DFT results

| formula | symmetry | functional | remark | result |
|---|---|---|---|---|
| CaScPuO6 | P-31c, No. 163 | r²SCAN | - | ΔE_f -3.02 eV per atom |
| C3H5NO2SZn | P2_12_12_1, No. 19 | r²SCAN | signs depend on the cell's orientation | SHG coefficient d14 0.49 pm/V |